{"compound": "GaPdAg2F6", "space_group": "P-1, #2", "method": "r2SCAN meta-GGA", "mean Bader charge (Ag) [e]": 0.73, "mean Bader charge (Pd) [e]": 0.79, "mean Bader charge (Ga) [e]": 2.19, "mean Bader charge (F) [e]": -0.74}
{"compound": "IrNiZr2", "space_group": "Pmn2_1, #31", "system": "Ir-193 Mossbauer data", "method": "r2SCAN meta-GGA", "isomer shift against Ir metal (Ir) [mm/s]": 2.57}
{"compound": "As4Te5", "space_group": "P21/m", "system": "at 1 GPa", "method": "HSE06+D3", "longest distance from As to its first shell of neighbours [Å]": 2.635, "change in volume [%]": -6.680}
{"compound": "B2 TiRu", "space_group": "Pm-3m", "system": "(110) surface, ending in TiRu over TiRu", "method": "r2SCAN meta-GGA", "outer atoms move out from slab middle (Ti) [Å]": 0.01, "outer atoms move out from slab middle (Ru) [Å]": -0.15}
{"compound": "C6H5ClN2O2", "space_group": "P-1, #2", "method": "r2SCAN+rVV10", "electron mass (at 16° from [1−10]) [m_e]": 3.2, "electron mass (at 11° from [01−1]) [m_e]": 10, "electron mass (at 5° from [111]) [m_e]": 25}
{"compound": "V2AlC(0001) [P6_3/mmc] on top of PtS(101) [P4_2/mmc]", "method": "r2SCAN+rVV10 with HSE06 band edges", "remark": "this method failed a lab check: a barrier's change between two metals on one substrate", "electron barrier [eV]": 0.711, "hole barrier [eV]": 0.855}
{"compound": "ZnHg3S4", "space_group": "P-43m, #215", "method": "r2SCAN+rVV10", "gap slope with pressure [meV/GPa]": 30.9, "calculated gap slope with log volume [eV]": -2.06, "calculated least direct gap slope with log volume [eV]": -2.06, "hydrostatic bulk modulus [GPa]": 66.5}
{"compound": "Ga3CuAs2Te2", "space_group": "P-4m2, #115", "method": "r2SCAN+SOC", "remark": "The undoped crystal's own electrons and holes change the coefficient by 10 μV/K or more up to 10¹⁹ per cm³ at 600 K and up to 10¹⁹ at 900 K, and the second set's often at heavier doping and lower temperature too. Those values, of which some even have their sign reversed, hang on the gap, and on giving electrons and holes the same relaxation time. r2SCAN usually makes a gap too narrow. HSE06 gives these bands a gap of 0.80 eV", "undoped carriers of each sign (300 K) [per cm³]": 5.5e+15, "undoped carriers of each sign (600 K) [per cm³]": 6.3e+17, "undoped carriers of each sign (900 K) [per cm³]": 4.8e+18}
{"compound": "KBaAs", "space_group": "P63/mmc", "method": "r2SCAN+rVV10", "formation energy [eV per atom]": -1.01}
{"compound": "Li3VO4", "space_group": "Pmn21", "system": "at 300 K", "method": "r2SCAN meta-GGA", "frequency below which heat is carried in 100 nm grains (50%) [cm-1]": 114, "frequency below which heat is carried in 100 nm grains (90%) [cm-1]": 260}
{"compound": "AlMgBa", "space_group": "I4/mmm, #139", "method": "r2SCAN meta-GGA", "states at the Fermi level [per eV per atom]": 0.59}
{"compound": "GaInCuAuTe4", "space_group": "I-4, #82", "method": "WC", "remark": "doubtful: it includes the strain energy of another functional's geometry", "formation energy [eV per atom]": -0.22}
{"compound": "Cu2SrSe2", "space_group": "I4/mmm, #139", "method": "r2SCAN shifted to the HSE06 gap", "calculated onset above band gap [eV]": 0.04, "onset of direct absorption at 10 per μm [eV]": 2.32, "direct absorption at 589 nm [per μm]": 9.1, "efficiency of an ideal solar cell 0.5 μm thick by direct absorption [%]": 25.4}
{"compound": "HfS3(001) [P2_1/m]/CdTe(110) [F-43m] interface", "method": "r2SCAN+rVV10 with HSE06 band edges", "valence offset (film less substrate) [eV]": -1.33, "conduction offset (film less substrate) [eV]": -0.68}
{"compound": "TlCd2BO3BrCl", "space_group": "R3", "method": "DFT (PBEsol)", "remark": "doubtful", "hole mass (harmonic mean over directions) [m_e]": 2.921}
{"compound": "TaLi2NaSSe3", "space_group": "Cm, #8", "method": "SG4", "remark": "doubtful: it includes the strain energy of another functional's geometry", "formation energy [eV per atom]": -0.96}